Computed values

crystal; theory; remark; constant-volume specific heat (harmonic approximation, 500 K) [J/g·K]; constant-volume specific heat (harmonic approximation, 600 K) [J/g·K]
amorphous Nb₇₀Si₃₀; r2SCAN meta-GGA; a learned potential made the glass; 0.327; 0.331
amorphous ZrO₂-GeO₂-TeO₂ (molar ratio 90:5:5); r²SCAN+rVV10; a learned potential made the glass; 0.539; 0.557